We ran PET-OMat-S (machine-learned potential) on Zr₅Al₂C₃ in R3̄m, no. 166 and found that its unit cell volume (hexagonal axes) is 497.0 Å³ and its number of atoms in the cell is 30.
When Pt₄Pd₄Bi in I4/mmm, no. 139 is calculated with GGA-PBEsol, the unit cell volume is 281.9 Å³ and the number of atoms in the cell is 18.
We ran PET-OMat-S (machine-learned potential) on HfNiGa in P6̄2m, no. 189 and found that its unit cell volume is 139.0 Å³ and its number of atoms in the cell is 9.
We ran GGA-PBEsol on CuRu4Ni3 in P2/m and found that its unit cell volume (Z = 1) is 97.45 Å³.
When GeBi₂Te₄ in R3̄m, no. 166 is calculated with DFT-LDA, the unit cell volume (hexagonal axes) is 650.4 Å³, the number of atoms in the cell is 21 and the volume per atom is 30.97 Å³.
We ran MACE-MPA-0 (machine-learned potential) on Nb₃Cr₂Mo₃ in Immm, no. 71 and found that its unit cell volume is 251.3 Å³ and its number of formula units Z is 2.
When Fe₂TiGa in Fm3̄m, no. 225 is calculated with r²SCAN, the unit cell volume (16 atoms) is 211.8 Å³.
We ran rigid-ion Morse (force field) on MgGeO₃ in C2/m, no. 12 and found that its unit cell volume (20 atoms) is 221.6 Å³.
When zinc blende HgSe is calculated with r²SCAN, the unit cell volume (Z = 4) is 237.5 Å³.
When Zn₅Ag in P4/mmm, no. 123 is calculated with GGA-PBEsol, the unit cell volume is 86.76 Å³ and the number of formula units Z is 1.
When Ag₄Au₅Pd in P2/m, no. 10 is calculated with GGA-PBEsol, the unit cell volume (10 atoms) is 165.3 Å³.
We ran r²SCAN on Tm4SiN3 in P63/mmc and found that its unit cell volume (16 atoms) is 250.9 Å³.
We ran GGA-PBEsol on YPd3Ga4 in P4/mmm and found that its unit cell volume is 142.2 Å³ and its number of formula units Z is 1.
We ran HSE on LuTaO4 in P2/c and found that its unit cell volume is 148.4 Å³ and its number of atoms in the cell is 12.
When V₅S₄ in I4/m, no. 87 is calculated with GGA-PBEsol, the unit cell volume (Z = 2) is 244.5 Å³ and the volume per atom is 13.58 Å³.
We ran MACE-MPA-0 (machine-learned potential) on SrGa5 in P6/mmm and found that its unit cell volume (Z = 1) is 131.2 Å³.
When Y₃AlN₄ in R3̄m, no. 166 is calculated with GGA-PBEsol, the unit cell volume (hexagonal axes, 24 atoms) is 307.5 Å³.
We ran r²SCAN on CaAuGaAl in C2/m and found that its unit cell volume is 315.5 Å³, its number of formula units Z is 4 and its volume per atom is 19.72 Å³.
We ran HSE03 on NbMo₃ in Immm, no. 71 and found that its unit cell volume is 127.6 Å³, its number of formula units Z is 2 and its volume per atom is 15.95 Å³.
We ran Stillinger-Weber (force field) on Hg2SSe in P3m1 and found that its unit cell volume is 212.5 Å³ and its number of formula units Z is 2.
When BaSrSnPbO₆ in Pmm2, no. 25 is calculated with GGA-PBE, the unit cell volume is 151.9 Å³ and the number of formula units Z is 1.
When Ga3Al2NSb4 in R3m is calculated with PET-OMAD-S (machine-learned potential), the unit cell volume (hexagonal axes, Z = 3) is 756.5 Å³.
We ran r²SCAN on Cu₁₀InSn in C2/m, no. 12 and found that its unit cell volume (24 atoms) is 314.1 Å³ and its volume per atom is 13.09 Å³.
When Cr₄AlTe₈ in F4̄3m, no. 216 is calculated with r²SCAN, the unit cell volume (52 atoms) is 1451 Å³.